| crystal | space group | system | theory | (2+/0) charge transition level above the VBM [eV] | (2+/0) charge transition level below the CBM [eV] |
|---|---|---|---|---|---|
| Cd2ZnSe2S | Cmc2_1 | vacant Se site (VSe) | HSE06 | 1.08 | 0.95 |